A freestanding sheet of Hf2PSe2 (space group R-3m, no. 166) (3-layer-thick film) was studied in r2SCAN+D3(BJ), where its density of states within about 0.2 eV of the Fermi level equals 0.295 states/eV per atom.
Within r2SCAN+rVV10, Cs2TlBi2 (space group C2/c) is found to have a states at the Fermi level of 0.22 per eV per atom.
yttrium bismuth chloride (YBiCl6) (space group C2, no. 5) was studied in r2SCAN+rVV10, where its volume equals 30 Å³/atom.
titanium platinum silicide (Ti3Pt2Si) (space group P4/mmm, no. 123) was studied in PET-OMat-S (machine-learned potential), where its volume equals 15 Å³/atom.
Within r2SCAN+rVV10, the (103) surface of CuInGa4Se8 (space group P-42m) (ending in half a plane of CuIn over 2 Se, from the bulk band edges) is found to have a surface electron affinity of 4.5 eV.
SrMg3(P2O7)2 (space group P21/c) (at 300 K) was studied in r2SCAN, where its lattice thermal conductivity (a) equals 3.5 W/(m K), its lattice thermal conductivity (b) equals 3.1 W/(m K) and its lattice thermal conductivity (c) equals 3.8 W/(m K).
The N_O defect in TeSeO4 (space group Cc, no. 9) (Wyck. 4a, frac. coords. 0.19 0.39 0.18, most defect-favoring growth limit) was studied in r2SCAN with HSE06 band edges (remark: further charges may be stable), where its formation energy with Fermi level at valence band top (charge +1) equals 3.17 eV, its formation energy with Fermi level at valence band top (charge 0) equals 4.20 eV and its formation energy with Fermi level at valence band top (charge -1) equals 5.09 eV.
As measured, WSi2 on Si has a Schottky barrier for electrons of 0.65 eV and a Schottky barrier for holes of 0.43 eV (p-type). Within r2SCAN with HSE06 band edges, a WSi2/Si(001) stack (remark: this method failed a lab check: a barrier's change on adding atoms) is found to have an electron barrier of 0.612 eV and a hole barrier of 0.507 eV.